1. rhombohedral CaC6: r2SCAN total spin moment per formula unit 0.00 μB
2. Cu5O4 (Pmmm, #47): r2SCAN+U net moment per formula unit 0.00 μB